{"compound": "Ti2VPd9", "space_group": "P4/mmm, No. 123", "method": "r2SCAN+rVV10", "mean density of states in a window of roughly ±0.4 eV centred on E_F [states/eV per atom]": 0.428, "spin polarization around the Fermi energy [%]": 43.19, "largest single-site spin moment (m_max) [μB]": 1.901}
{"compound": "D019 Fe3Ge", "space_group": "P63/mmc", "system": "Pb substituting for Ge, 1 in 6", "method": "r2SCAN meta-GGA", "mean density of states in a window of roughly ±0.4 eV centred on E_F [states/eV per atom]": 0.573, "spin polarization around the Fermi energy [%]": -30.72, "total magnetic moment per cell [μB]": 46.77, "largest single-site spin moment (m_max) [μB]": 2.737}
{"compound": "NbWS4", "space_group": "P1, No. 1", "method": "rVV10", "mean density of states in a window of roughly ±0.4 eV centred on E_F [states/eV per atom]": 0.494}
{"compound": "RhZn2Ga", "space_group": "P6_3/mmc, No. 194", "system": "neutral antisite Zn on the Ga sublattice (ZnGa), 32-atom simulation cell", "method": "DFT (PBEsol)", "mean density of states in a window of roughly ±0.4 eV centred on E_F [states/eV per atom]": 0.442}
{"compound": "ordered Ta0.25Nb0.75Fe2", "space_group": "R3m, No. 160", "system": "ferromagnetic", "method": "HSE06 hybrid DFT", "mean density of states in a window of roughly ±0.4 eV centred on E_F [states/eV per atom]": 0.548, "spin polarization around the Fermi energy [%]": 56.45, "largest single-site spin moment (m_max) [μB]": 3.129}
{"compound": "C3Ge12Si", "space_group": "R3m, No. 160", "method": "r2SCAN meta-GGA", "mean density of states in a window of roughly ±0.4 eV centred on E_F [states/eV per atom]": 0.083}
{"compound": "Zr2CuPdAl2", "space_group": "C2/m, No. 12", "method": "r2SCAN meta-GGA", "remark": "doubtful", "mean density of states in a window of roughly ±0.4 eV centred on E_F [states/eV per atom]": 0.620}
{"compound": "Ba2ZnSi3", "space_group": "Fmmm, No. 69", "system": "Mg on the Zn site (MgZn), substituted fraction x = 1/4", "method": "r2SCAN meta-GGA", "mean density of states in a window of roughly ±0.4 eV centred on E_F [states/eV per atom]": 0.405}
{"compound": "BaSi2", "space_group": "P6/mmm, No. 191", "method": "N12", "mean density of states in a window of roughly ±0.4 eV centred on E_F [states/eV per atom]": 0.477}
{"compound": "SiBi3O7", "space_group": "C2221", "method": "r2SCAN meta-GGA", "mean density of states in a window of roughly ±0.4 eV centred on E_F [states/eV per atom]": 0.270}
{"compound": "Fe3CoNi8", "space_group": "Cmmm, No. 65", "system": "+1.5% (001) biaxial strain", "method": "DFT-LDA", "mean density of states in a window of roughly ±0.4 eV centred on E_F [states/eV per atom]": 0.914, "spin polarization around the Fermi energy [%]": -56.08, "largest single-site spin moment (m_max) [μB]": 2.744}
{"compound": "SrNiPtGe", "space_group": "P2/m", "system": "1 + 1 superlattice", "method": "DFT (PBEsol)", "mean density of states in a window of roughly ±0.4 eV centred on E_F [states/eV per atom]": 0.514}